InAl$_{4}$P$_{3}$Bi$_{2}$ in R3m
functional: GGA-PBEsol
formation energy: -0.15 eV per atom

P63/mmc GaS(0001) on P63mc PbI2(0001) [4H polytype]
functional: r2SCAN+rVV10 with HSE06 band edges
valence offset (film less substrate): 0.515 eV
conduction offset (film less substrate): 0.594 eV

La$_{3}$NiSn$_{2}$ in Pnma
functional: r2SCAN meta-GGA
remark: the magnetic order is undecided
net magnetic moment: 0.16 μB per atom

ThRe4P2 in Cmmm
functional: r2SCAN meta-GGA
states at the Fermi level per eV per atom of its element (Th 6d): 0.28
states at the Fermi level per eV per atom of its element (Th 5f): 0.18
states at the Fermi level per eV per atom of its element (Re 5d): 0.30
states at the Fermi level per eV per atom of its element (P 3p): 0.035

Mg4SnSiO8 in P3m1, +1% uniaxial strain along [1-100]
functional: GGA-PBEsol
volume: 11.4 Å³ per atom

Ge$_{2}$SiO$_{6}$ in C2/c, point defect Cl$_\text{O}$, site 8f at 0.25 0.05 0.71
functional: r2SCAN with HSE06 band edges
transition level above valence band (+1/-1): 3.84 eV
transition level below conduction band (+1/-1): 2.07 eV

Fe$_{3}$Al$_{2}$ in I4$_{1}$/amd
functional: r2SCAN meta-GGA
largest atomic moment: 2.71 μB
magnetisation: 0.00 T
size of the spin polarisation at Fermi level: 0.00 %
lead of parallel spins over the best other order: -6.9 meV per magnetic atom

TiPdGe in P$\bar{6}$2m
functional: r2SCAN meta-GGA
mean on site force constant (Ti): 114 N/m
mean on site force constant (Pd): 134 N/m
mean on site force constant (Ge): 178 N/m

CaB$_{6}$ in Pm$\bar{3}$m
functional: DFT-LDA
formation energy: -0.40 eV per atom
experiment: formation enthalpy -28.6 kcal/mol (298 K)

ScTaFeRu in P4mm, 99Ru Mössbauer resonance
functional: r2SCAN meta-GGA
isomer shift against Ru metal (Ru): -0.01 mm/s
quadrupole coupling (Ru): 0.10 mm/s
field gradient Vzz (Ru): 1.35 ×10²¹ V/m²
field gradient's asymmetry (Ru): 0.00

Ti$_{2}$Ir$_{2}$BiAs in Pm, point defect Va$_\text{Ir}$, site 1a at 0.74 0 0.01, in the growth that favours it most
functional: r2SCAN with HSE06 band edges
formation energy with Fermi level in mid gap: 0.98 eV

chalcopyrite AgInTe$_{2}$
functional: HSE06 hybrid DFT
theoretical least direct gap: 1.00 eV
experiment: smallest direct gap 1.12 eV (300 K, absorption)

Li2PbSnS2Se2 in P2, +0.75% biaxial strain in the (001) plane
functional: HSE06 hybrid DFT
volume: 24.2 Å³ per atom

MgPa$_{2}$S$_{5}$ in Pbam
functional: r2SCAN meta-GGA
distance to the next valence band of its spin: 0.11 eV

TlAgMnCl$_{4}$ in P2$_{1}$/m
functional: r2SCAN+U+rVV10
electron mass (along [10−1]): 0.44 m_e
electron mass (along b): 0.60 m_e
electron mass (at 19° from [101]): 0.70 m_e

YNiF$_{5}$ in C2/c
functional: r2SCAN+U shifted to the HSE06 gap
refractive index at long wavelengths: 1.48
electronic permittivity: 2.19
refractive index at 589 nm: 1.49
birefringence at long wavelengths: 0.022
birefringence at 589 nm: 0.023
Abbe number: 79